r2SCAN predicts that Lu20Pa3HfZrAl15C32 [Cm] has a unit cell volume (144 atoms) of 1977 Å³ and a volume per atom of 13.73 Å³.

PET-OMat-S (machine-learned potential) predicts that HfZr2Ru4Ge4 [Immm] has a unit cell volume of 368.2 Å³, a number of atoms in the cell of 22 and a volume per atom of 16.74 Å³.

LDA gives VMnIn [I4mm] a unit cell volume of 83.98 Å³, a number of atoms in the cell of 6 and a volume per atom of 14.00 Å³.

r2SCAN gives orthorhombic calcium metaplumbate a conventional cell volume (Z = 4) of 273.8 Å³.

PBEsol predicts that ZnSiO3 [R32] has a volume of the conventional unit cell (hexagonal axes) of 267.4 Å³ and a number of formula units Z of 6.

HSE06 gives barium zinc tungstate [R-3m] a unit cell volume (hexagonal axes, 60 atoms) of 837.6 Å³.

r2SCAN+rVV10 predicts that Na2MgIn3Te6 [R-3m] has a cell volume (hexagonal axes, Z = 3) of 1055 Å³.

r2SCAN gives EuHf(PO4)2 [C2/m] a cell volume V of 331.9 Å³ and a number of atoms in the cell of 24.

PBEsol gives HgZn4SeS2Te2 [R3m] (remark: doubtful: the k-mesh, or the interpolation on it, may be too coarse) a unit-cell volume (hexagonal axes) of 738.8 Å³, a number of formula units Z of 3 and a volume per atom of 24.63 Å³.

HSE06 predicts that PdSn [P213] has a cell volume V of 148.9 Å³ and a number of atoms in the cell of 8.

r2SCAN+rVV10 gives YIrBi [F-43m] a unit-cell volume of 291.7 Å³ and a number of formula units Z of 4.

r2SCAN predicts that Cs2Na2IrO4 [C2/m] has a cell volume (36 atoms) of 658.8 Å³ and a volume per atom of 18.30 Å³.

PW91 gives Ag2Au2SSe [Amm2] (remark: doubtful: it relaxed to a cell whose proportions differ from the given one's by over 8%) a unit-cell volume of 268.4 Å³ and a number of formula units Z of 2.

PET-MAD-S 1.6+D3(BJ) (machine-learned potential) gives half-Heusler HfPdSn a volume of the conventional unit cell of 248.6 Å³ and a number of atoms in the cell of 12.

r2SCAN predicts that α-Sn2P2O7 [P21/c] has a unit cell volume (22 atoms) of 335.7 Å³.

rMS-RPBEl predicts that ZnSnF6 [R-3] has a conventional cell volume (hexagonal axes, 24 atoms) of 367.8 Å³.